Computed values

PbAgI3 in No. 36; HSE06+D3; total magnetic moment: 0.00 μB/formula unit
GaNiPt2 in No. 123; DFT-HSE06 (remark: doubtful: the run may have ended in a false, metastable or unconverged electronic or spin state); total magnetic moment: 1.24 μB/formula unit
Mo2P4O15 in No. 14; r2SCAN+U; total magnetic moment: 0.00 μB/formula unit
magnetoplumbite (Fe12PbO19); DFT-PBE; total magnetic moment: 19.96 μB/formula unit
AgAlCo4Ta2 in No. 65; DFT-PBEsol; total magnetic moment: 0.02 μB/formula unit
Co2Pd2GeSi in P4mm; WC (remark: another spin order may be lower); total magnetic moment: 1.35 μB/formula unit
CaSrBaH4Cl2 in No. 129; DFT-r2SCAN; total magnetic moment: 0.00 μB/formula unit
AuOs2Zr3Sb3 in No. 44; DFT-PBEsol; total magnetic moment: 0.00 μB/formula unit
AlGa3O6 in No. 146; DFT-r2SCAN; total magnetic moment: 0.00 μB/formula unit
Lu2O2(SO3) in Cc; DFT-r2SCAN; total magnetic moment: 0.00 μB/formula unit
MnWP2 in P63/mmc; PBEsol+SOC (remark: other calculations of this phase find no net moment); total magnetic moment: 1.53 μB/formula unit
Nb15GdC16 in No. 229; DFT-r2SCAN (remark: the magnetic order is undecided); total magnetic moment: 6.83 μB/formula unit
In3Se2 in No. 166; rev-vdW-DF2; total magnetic moment: 0.00 μB/formula unit
RaBiO3 in R3; DFT-r2SCAN; total magnetic moment: 0.00 μB/formula unit
MnLi2F6 in No. 204; DFT-r2SCAN (remark: the magnetic order is undecided); total magnetic moment: 3.00 μB/formula unit
Pd3CoFe2 in No. 10; optPBE-vdW (remark: another spin order may be lower); total magnetic moment: 8.8 μB/formula unit
MoNiAgF6 in No. 146; r2SCAN+U; total magnetic moment: 5.00 μB/formula unit
CaV4O10 in Pmm2; r2SCAN+U; total magnetic moment: 0.00 μB/formula unit
MnK3S4 in No. 217; DFT-r2SCAN; total magnetic moment: 0.00 μB/formula unit
Cs2Mg2(NH2)Br5 in Amm2; r2SCAN+rVV10; total magnetic moment: 0.00 μB/formula unit
SiF4 in No. 217; HSE06+D3; total magnetic moment: 0.00 μB/formula unit
BiBaFrO4 in No. 107; DFT-r2SCAN; total magnetic moment: 0.00 μB/formula unit
Rh2MnY in No. 123; DFT-PBEsol (remark: another spin order may be lower); total magnetic moment: 4.59 μB/formula unit
VW2P in I-42m; DFT-r2SCAN; total magnetic moment: 0.00 μB/formula unit